Simulation summary

| Compound | Theory | Interface energy E_int [J m-2] |
|---|---|---|
| InAlAs2(110)–Cd interface | r²SCAN | 0.46 |